compound  space group  system  functional  remark  result
ordered W0.5Mo0.5C  P-6m2  -  r²SCAN  -  energy of formation -0.17 eV/atom
Rb4LiPu3O12  I4/m  -  r²SCAN+U  -  field gradient Vzz (Rb) 2.39 ×10²¹ V/m²; field gradient's asymmetry (Rb) 0.43; quadrupole coupling size (Rb) 7.71 MHz; highest NQR line (Rb) 3.97 MHz; field gradient Vzz (Li) -0.026 ×10²¹ V/m²; field gradient's asymmetry (Li) 0.00
CuAuBiSn2  P3m1  -  GGA-PBEsol  without LO-TO splitting  top optical phonon 182 cm-1
NaMnSb  P4/nmm  -  r²SCAN shifted to the HSE06 gap  -  calculated onset above band gap 0.41 eV; onset of direct absorption at 10 per μm 2.16 eV; direct absorption at 589 nm 9.4 per μm; efficiency of an ideal solar cell 0.5 μm thick by direct absorption 19.9 %
Y2SnC  R-3m  -  r²SCAN  -  electrons per atom (filled shells, Y 4d) 1.9; electrons per atom (filled shells, Sn 5s) 1.5; band centre from the Fermi level (filled shells, Sn 5s) -6.96 eV; electrons per atom (filled shells, Sn 5p) 2.8; band centre from the Fermi level (filled shells, Sn 5p) -1.83 eV; electrons per atom (filled shells, C 2p) 3.4
K4CaF6  R-3c  -  r²SCAN  -  volume 17.9 Å³/atom
In3SbS4  C2/m  -  r²SCAN+rVV10  -  calculated least direct gap 1.29 eV
LaPtBi  F-43m  lattice fixed to that of ScPtBi  r²SCAN  -  mean distance to the nearest neighbour 2.812 Å; mean distance from the La site to its 4 nearest neighbours 2.812 Å
MnCoPdAu6  Cm  -  r²SCAN  -  bulk modulus 150 GPa
CuGePS  R3m  Al_Ge center, Δμ at the growth limit of lowest defect ΔH_f  r²SCAN with HSE06 band edges  -  formation energy with Fermi level at valence band top (charge 0) 0.99 eV; formation energy with Fermi level at valence band top (charge -1) 1.03 eV
BiMnVO5  P-1  -  PBEsol+DMFT at 600 K  -  magnetic ions' share of the states at the poorer edge of the gap by DMFT, taken as 0 if there is no gap or a wide band sets it 1 %
Zn2ScAsO6  C2/c  -  r²SCAN  -  electron Frohlich coupling 1.67; electron polaron binding 108 meV; electron polaron mass 0.51 m_e; mean longitudinal polar phonon 63 meV